First-principles data

When PdTi3Se6 (space group R-3) is calculated with r2SCAN, the Bader volume averaged over Pd sites is 17.1 Å^3, the Bader volume averaged over Ti sites is 9.7 Å^3 and the Bader volume averaged over Se sites is 26.8 Å^3.
We ran r2SCAN on Ba2AgIn4Ga3 (space group P-4m2) and found that its Bader volume averaged over Ba sites is 28.3 Å^3, its Bader volume averaged over Ag sites is 25.3 Å^3, its Bader volume averaged over In sites is 27.0 Å^3 and its Bader volume averaged over Ga sites is 24.6 Å^3.